| Crystal | Symmetry | Theory | Result |
|---|---|---|---|
| Co4 Ga3 Ti1 | Pmmm | PBEsol+DMFT | electronic heat capacity coefficient γ 12.584 mJ/(mol K²) |
| B5 N4 P1 | I-4m2 | DFT (PBEsol) | lowest optical phonon at the zone centre (negative if imaginary) 282.0 cm⁻¹; mean linear thermal expansion coefficient at 300 K 1.857 10⁻⁶/K; mean Grüneisen parameter at 300 K 0.693; heat capacity at constant pressure at 300 K 103.8 J/(mol K); entropy at 298.15 K 56.94 J/(mol K) |
| LaYPd2As2 | P-3m1 | DFT (r2SCAN) | energy above hull 7 meV/atom; cohesive energy 5.01 eV/atom; states at Fermi level 0.18 per eV per atom; unenhanced Sommerfeld coefficient 2.58 mJ/(mol K²); density 7.71 g/cm³ |
| Al1 Ru4 Ti5 | P4/mmm | DFT (r2SCAN) | energy above hull 30 meV/atom; cohesive energy 5.95 eV/atom; states at Fermi level 0.45 per eV per atom; unenhanced Sommerfeld coefficient 10.7 mJ/(mol K²); density 7.58 g/cm³ |
| Co2RuIr9 | P4/mmm | DFT (r2SCAN) | energy above hull 26 meV/atom; cohesive energy 6.65 eV/atom; states at Fermi level 0.86 per eV per atom; unenhanced Sommerfeld coefficient 24.5 mJ/(mol K²); density 19.68 g/cm³; formation energy with spin-orbit coupling -0.006 eV/atom |
| InGa2Al2Sb5 | Imm2 | DFT (PBEsol) | lowest optical phonon at the zone centre (negative if imaginary) 39.52 cm⁻¹; mean linear thermal expansion coefficient at 300 K 4.366 10⁻⁶/K; mean Grüneisen parameter at 300 K 0.509; heat capacity at constant pressure at 300 K 235.2 J/(mol K); entropy at 298.15 K 381.0 J/(mol K) |
| Pd3 Pt7 | C2/m | DFT (r2SCAN) | energy above hull 4 meV/atom; cohesive energy 5.23 eV/atom; states at Fermi level 1.62 per eV per atom; unenhanced Sommerfeld coefficient 38.1 mJ/(mol K²); density 18.47 g/cm³; formation energy with spin-orbit coupling -0.034 eV/atom |
| CsUO3F | P21/m | DFT (r2SCAN) | isochoric heat capacity (50 K) 42.0 J/(mol K); isochoric heat capacity (100 K) 76.2 J/(mol K); isochoric heat capacity (200 K) 109.8 J/(mol K); isochoric heat capacity (298 K) 125.4 J/(mol K); isochoric heat capacity (600 K) 141.6 J/(mol K); isochoric heat capacity (1000 K) 146.4 J/(mol K) |